Computed values

formula & space group & method & energy of formation [eV/atom] \\
\hline
Ni4Ag5 & I4/mmm & GGA-PBEsol & 0.21 \\
CsRbHCl & R3m, No. 160 & PET-OMat-S (machine-learned potential) & -1.13 \\